- ordered SnS$_{0.5}$Se$_{1.5}$ (P$\bar{1}$, triclinic): rVV10 cell volume 321.4 Å³, number of atoms in the cell 12